DFT results

According to HSE06 + spin-orbit coupling, MgGa2Te4 (space group I-4) has a S_undoped(900 K) with DOS scattering of -387 uV/K. According to HSE06 + spin-orbit coupling, ZnSnSbP (space group Cc) has a S_undoped(600 K) with DOS scattering of -446 uV/K and a S_undoped(900 K) with DOS scattering of -218 uV/K. At the r²SCAN + spin-orbit coupling level, BC8 Si (remark: The undoped crystal's own electrons and holes change the coefficient by 10 μV/K or more up to 10²⁰ per cm³ at 300 K, up to 10²⁰ at 600 K and up to 10²⁰ at 900 K, and the second set's often at heavier doping and lower temperature too. Those values, of which some even have their sign reversed, hang on the overlap, and on giving electrons and holes the same relaxation time. r2SCAN can close a real gap. HSE06 gives these bands no gap) shows a S_undoped(300 K) with DOS scattering of -52 uV/K, a S_undoped(600 K) with DOS scattering of -21 uV/K and a S_undoped(900 K) with DOS scattering of 8 uV/K. According to r²SCAN + spin-orbit coupling, tetragonal TmAgTe2 (remark: The undoped crystal's own electrons and holes change the coefficient by 10 μV/K or more up to 10¹⁸ per cm³ at 900 K, and the second set's often at heavier doping and lower temperature too. Those values hang on the gap, and on giving electrons and holes the same relaxation time. r2SCAN usually makes a gap too narrow. In the DFT code and without spin-orbit coupling, HSE06 gives these bands a gap of 1.40 eV) has a S_undoped(600 K) with DOS scattering of 528 uV/K and a S_undoped(900 K) with DOS scattering of 306 uV/K. According to HSE06 + spin-orbit coupling, HfPtSi (space group Pnma) has a S_undoped(300 K) with DOS scattering of -24 uV/K, a S_undoped(600 K) with DOS scattering of -41 uV/K and a S_undoped(900 K) with DOS scattering of -46 uV/K. At the HSE06 + spin-orbit coupling level, Cs3Bi (space group Fm-3m) shows a S_undoped(300 K) with DOS scattering of -882 uV/K, a S_undoped(600 K) with DOS scattering of -435 uV/K and a S_undoped(900 K) with DOS scattering of -288 uV/K. At the HSE06 + spin-orbit coupling level, ordered Ba0.5Ca0.5As (space group P-6m2) shows a S_undoped(300 K) with DOS scattering of -605 uV/K, a S_undoped(600 K) with DOS scattering of -353 uV/K and a S_undoped(900 K) with DOS scattering of -270 uV/K. According to r²SCAN + spin-orbit coupling, Ba2Cu2ZrS5 (space group C2/m) (remark: The undoped crystal's own electrons and holes change the coefficient by 10 μV/K or more up to 10¹⁹ per cm³ at 600 K and up to 10²⁰ at 900 K, and the second set's often at heavier doping and lower temperature too. Those values, of which some even have their sign reversed, hang on the gap, and on giving electrons and holes the same relaxation time. r2SCAN usually makes a gap too narrow. HSE06 gives these bands a gap of 0.95 eV) has a S_undoped(300 K) with DOS scattering of -100 uV/K, a S_undoped(600 K) with DOS scattering of -90 uV/K and a S_undoped(900 K) with DOS scattering of -107 uV/K.